Calculated properties

Formula; Space group; System; Method; Remark; Result
C15H18O3S; P21; -; r2SCAN+rVV10; -; volume 8.8 Å³ per atom
Ge_Si at the NiSi(010)/Si(001) interface; -; 1.69·10¹⁴ at./cm²; HSE; "an idealized interface; the same calculation in r2SCAN failed its lab check"; "energy relative to the main interface site (in place of Si, in the interior of Si) 0.04 eV; energy relative to the main interface site (in place of Si, in the third atomic layer of Si) 0.01 eV; energy relative to the main interface site (in place of Si, in the first atomic layer of Si) 0.00 eV; energy relative to the main interface site (in place of Si, in the interior of NiSi) 0.41 eV"
Ba6IrAg2; P21/c; -; r²SCAN; -; formation energy -0.23 eV per atom
Hf5Co4Ru; P4/mmm; -; r2SCAN with spin–orbit coupling; -; spin magnetisation 0.29 T
In3Ga4P4As3; R3m; -; PET-MAD-S 1.6 (machine-learned potential); -; lowest optical phonon at the zone centre (negative if imaginary) 30.33 cm⁻¹
TiTaSe4; P2/m; -; r2SCAN+rVV10; -; "elastic constant (C11) 141 GPa; elastic constant (C12) 29.2 GPa; elastic constant (C13) 11.1 GPa; elastic constant (C22) 142 GPa; elastic constant (C23) 11.9 GPa; elastic constant (C33) 44.1 GPa"
ordered CuGa0.5Al0.5S2; I-42m; n-type conduction; r2SCAN with spin–orbit coupling; -; "Seebeck coefficient at 300 K (doping 1e+18 per cm³) -315 μV/K; Seebeck coefficient at 300 K (doping 1e+19 per cm³) -138 μV/K; Seebeck coefficient at 300 K (doping 1e+20 per cm³) -47 μV/K"
SrY2Si3O10; P-1; -; r²SCAN; -; "rms displacement at 298 K (Si, a) 0.067 Å; rms displacement at 298 K (Si, b) 0.068 Å; rms displacement at 298 K (Si, c) 0.066 Å; rms displacement at 298 K (O, a) 0.089 Å; rms displacement at 298 K (O, b) 0.090 Å; rms displacement at 298 K (O, c) 0.090 Å"